Calculated properties

At the DFT (r2SCAN) level, Lu3AlO6 (Cmc21) shows an RMS atomic displacement (Lu, a axis, 298 K) of 0.061 Å, a r.m.s. amplitude of vibration of lutetium parallel to the b axis at 298 K of 0.064 Å, an rms displacement of Lu along c at 298 K of 0.061 Å, an RMS atomic displacement (Al, a axis, 298 K) of 0.068 Å, a r.m.s. amplitude of vibration of aluminum parallel to the b axis at 298 K of 0.062 Å and an rms displacement of Al along c at 298 K of 0.056 Å.
At the r²SCAN+rVV10 level, K2Mn3Te4 (Ibam) shows an RMS atomic displacement (Te, a axis, 298 K) of 0.138 Å, a r.m.s. amplitude of vibration of tellurium parallel to the b axis at 298 K of 0.139 Å and an rms displacement of Te along c at 298 K of 0.136 Å.
At the DFT (r2SCAN) level, ScAlO3 perovskite (Pnma) shows an RMS atomic displacement (Sc, a axis, 298 K) of 0.056 Å, a r.m.s. amplitude of vibration of scandium parallel to the b axis at 298 K of 0.067 Å, an rms displacement of Sc along c at 298 K of 0.062 Å, an RMS atomic displacement (Al, a axis, 298 K) of 0.055 Å, a r.m.s. amplitude of vibration of aluminum parallel to the b axis at 298 K of 0.056 Å and an rms displacement of Al along c at 298 K of 0.056 Å.
According to DFT (r2SCAN), CaMg2F6 (C2/m) has an RMS atomic displacement (Ca, a axis, 298 K) of 0.131 Å, a r.m.s. amplitude of vibration of calcium parallel to the b axis at 298 K of 0.085 Å, an rms displacement of Ca along c at 298 K of 0.084 Å, an RMS atomic displacement (Mg, a axis, 298 K) of 0.084 Å, a r.m.s. amplitude of vibration of magnesium parallel to the b axis at 298 K of 0.079 Å and an rms displacement of Mg along c at 298 K of 0.090 Å.
At the DFT (r2SCAN) level, KNaThF6 (P-3) shows an rms displacement of F along c at 298 K of 0.121 Å and a F RMS displacement ⊥ c at 298 K of 0.119 Å.
At the r²SCAN+U level, NiSO4 (nickelous sulfate) (Pmn21) shows an RMS atomic displacement (Ni, a axis, 298 K) of 0.074 Å, a r.m.s. amplitude of vibration of nickel parallel to the b axis at 298 K of 0.078 Å, an rms displacement of Ni along c at 298 K of 0.074 Å, an RMS atomic displacement (S, a axis, 298 K) of 0.067 Å, a r.m.s. amplitude of vibration of sulfur parallel to the b axis at 298 K of 0.063 Å and an rms displacement of S along c at 298 K of 0.066 Å.
According to r²SCAN+rVV10, K4HgSb2 (R-3m) has an rms displacement of K along c at 298 K of 0.214 Å, a K RMS displacement ⊥ c at 298 K of 0.182 Å, an rms displacement of Hg along c at 298 K of 0.152 Å, a Hg RMS displacement ⊥ c at 298 K of 0.178 Å, an rms displacement of Sb along c at 298 K of 0.152 Å and a Sb RMS displacement ⊥ c at 298 K of 0.173 Å.
According to r²SCAN+rVV10, TaS4 (C2/c) has an RMS atomic displacement (Ta, a axis, 298 K) of 0.102 Å, a r.m.s. amplitude of vibration of tantalum parallel to the b axis at 298 K of 0.120 Å, an rms displacement of Ta along c at 298 K of 0.110 Å, an RMS atomic displacement (S, a axis, 298 K) of 0.124 Å, a r.m.s. amplitude of vibration of sulfur parallel to the b axis at 298 K of 0.141 Å and an rms displacement of S along c at 298 K of 0.132 Å.
According to DFT (r2SCAN), Pr2O2S (praseodymium oxysulphide) (P-3m1) has an rms displacement of Pr along c at 298 K of 0.067 Å, a Pr RMS displacement ⊥ c at 298 K of 0.066 Å, an rms displacement of O along c at 298 K of 0.078 Å, an O RMS displacement ⊥ c at 298 K of 0.079 Å, an rms displacement of S along c at 298 K of 0.074 Å and a S RMS displacement ⊥ c at 298 K of 0.081 Å.
According to r²SCAN+rVV10, Ca2ZrSe4 (Pbam) has an RMS atomic displacement (Ca, a axis, 298 K) of 0.106 Å, a r.m.s. amplitude of vibration of calcium parallel to the b axis at 298 K of 0.157 Å, an rms displacement of Ca along c at 298 K of 0.093 Å, an RMS atomic displacement (Zr, a axis, 298 K) of 0.136 Å, a r.m.s. amplitude of vibration of zirconium parallel to the b axis at 298 K of 0.099 Å and an rms displacement of Zr along c at 298 K of 0.130 Å.
According to r²SCAN+rVV10, Cs2SiS3 (C2/m) has an RMS atomic displacement (Cs, a axis, 298 K) of 0.177 Å, a r.m.s. amplitude of vibration of cesium parallel to the b axis at 298 K of 0.169 Å, an rms displacement of Cs along c at 298 K of 0.171 Å, an RMS atomic displacement (Si, a axis, 298 K) of 0.142 Å, a r.m.s. amplitude of vibration of silicon parallel to the b axis at 298 K of 0.129 Å and an rms displacement of Si along c at 298 K of 0.131 Å.
At the DFT (r2SCAN) level, Na3SbO4 (trisodium antimonate) (P2/c) shows an RMS atomic displacement (Na, a axis, 298 K) of 0.109 Å, a r.m.s. amplitude of vibration of sodium parallel to the b axis at 298 K of 0.114 Å, an rms displacement of Na along c at 298 K of 0.113 Å, an RMS atomic displacement (Sb, a axis, 298 K) of 0.066 Å, a r.m.s. amplitude of vibration of antimony parallel to the b axis at 298 K of 0.062 Å and an rms displacement of Sb along c at 298 K of 0.057 Å.
According to DFT (r2SCAN), TiFe6Ge6 (P6/mmm) has an rms displacement of Ti along c at 298 K of 0.079 Å, a Ti RMS displacement ⊥ c at 298 K of 0.076 Å, an rms displacement of Fe along c at 298 K of 0.063 Å, a Fe RMS displacement ⊥ c at 298 K of 0.064 Å, an rms displacement of Ge along c at 298 K of 0.064 Å and a Ge RMS displacement ⊥ c at 298 K of 0.077 Å.
According to DFT (r2SCAN), CaO2 (calcium dioxide) (Pna21) has an RMS atomic displacement (Ca, a axis, 298 K) of 0.074 Å, a r.m.s. amplitude of vibration of calcium parallel to the b axis at 298 K of 0.076 Å, an rms displacement of Ca along c at 298 K of 0.083 Å, an RMS atomic displacement (O, a axis, 298 K) of 0.091 Å, a r.m.s. amplitude of vibration of oxygen parallel to the b axis at 298 K of 0.089 Å and an rms displacement of O along c at 298 K of 0.088 Å.
At the DFT (r2SCAN) level, HoAsO4 (holmium(III) arsenate) (I41/amd) shows an rms displacement of Ho along c at 298 K of 0.057 Å, a Ho RMS displacement ⊥ c at 298 K of 0.066 Å, an rms displacement of As along c at 298 K of 0.052 Å, an As RMS displacement ⊥ c at 298 K of 0.066 Å, an rms displacement of O along c at 298 K of 0.075 Å and an O RMS displacement ⊥ c at 298 K of 0.095 Å.
According to DFT (r2SCAN), γ-titanium monohydride (P42/mmc) has an rms displacement of Ti along c at 298 K of 0.076 Å, a Ti RMS displacement ⊥ c at 298 K of 0.083 Å, an rms displacement of H along c at 298 K of 0.123 Å and a H RMS displacement ⊥ c at 298 K of 0.132 Å.
At the r²SCAN+rVV10 level, RbTaCl6 (C2/c) shows an RMS atomic displacement (Cl, a axis, 298 K) of 0.159 Å, a r.m.s. amplitude of vibration of chlorine parallel to the b axis at 298 K of 0.163 Å and an rms displacement of Cl along c at 298 K of 0.159 Å.
At the DFT (r2SCAN) level, SrCaLaSbO6 (Pc) shows an RMS atomic displacement (La, a axis, 298 K) of 0.076 Å, a r.m.s. amplitude of vibration of lanthanum parallel to the b axis at 298 K of 0.075 Å, an rms displacement of La along c at 298 K of 0.075 Å, an RMS atomic displacement (Sb, a axis, 298 K) of 0.056 Å, a r.m.s. amplitude of vibration of antimony parallel to the b axis at 298 K of 0.056 Å and an rms displacement of Sb along c at 298 K of 0.055 Å.
At the DFT (r2SCAN) level, CaPtF6 (calcium hexafluoroplatinate(IV)) (R-3) shows an rms displacement of Ca along c at 298 K of 0.113 Å, a Ca RMS displacement ⊥ c at 298 K of 0.140 Å, an rms displacement of Pt along c at 298 K of 0.098 Å, a Pt RMS displacement ⊥ c at 298 K of 0.124 Å, an rms displacement of F along c at 298 K of 0.157 Å and a F RMS displacement ⊥ c at 298 K of 0.164 Å.
According to DFT (r2SCAN), KNaPrNbO5 (P4/nmm) has an rms displacement of Nb along c at 298 K of 0.067 Å, a Nb RMS displacement ⊥ c at 298 K of 0.071 Å, an rms displacement of O along c at 298 K of 0.110 Å and an O RMS displacement ⊥ c at 298 K of 0.092 Å.
At the DFT (r2SCAN) level, diopside (calcium magnesium disilicate) shows an RMS atomic displacement (Si, a axis, 298 K) of 0.059 Å, a r.m.s. amplitude of vibration of silicon parallel to the b axis at 298 K of 0.064 Å, an rms displacement of Si along c at 298 K of 0.059 Å, an RMS atomic displacement (O, a axis, 298 K) of 0.077 Å, a r.m.s. amplitude of vibration of oxygen parallel to the b axis at 298 K of 0.080 Å and an rms displacement of O along c at 298 K of 0.076 Å.
At the DFT (r2SCAN) level, NaMgCl3 (R-3) shows an rms displacement of Na along c at 298 K of 0.150 Å, a Na RMS displacement ⊥ c at 298 K of 0.149 Å, an rms displacement of Mg along c at 298 K of 0.127 Å, a Mg RMS displacement ⊥ c at 298 K of 0.118 Å, an rms displacement of Cl along c at 298 K of 0.137 Å and a Cl RMS displacement ⊥ c at 298 K of 0.131 Å.
According to r²SCAN+rVV10, Ca3BiP (Pnma) has an RMS atomic displacement (Ca, a axis, 298 K) of 0.128 Å, a r.m.s. amplitude of vibration of calcium parallel to the b axis at 298 K of 0.133 Å, an rms displacement of Ca along c at 298 K of 0.135 Å, an RMS atomic displacement (Bi, a axis, 298 K) of 0.121 Å, a r.m.s. amplitude of vibration of bismuth parallel to the b axis at 298 K of 0.128 Å and an rms displacement of Bi along c at 298 K of 0.131 Å.
At the DFT (r2SCAN) level, K5ThF9 (Cmc21) shows an RMS atomic displacement (K, a axis, 298 K) of 0.131 Å, a r.m.s. amplitude of vibration of potassium parallel to the b axis at 298 K of 0.129 Å, an rms displacement of K along c at 298 K of 0.167 Å, an RMS atomic displacement (Th, a axis, 298 K) of 0.091 Å, a r.m.s. amplitude of vibration of thorium parallel to the b axis at 298 K of 0.093 Å and an rms displacement of Th along c at 298 K of 0.109 Å.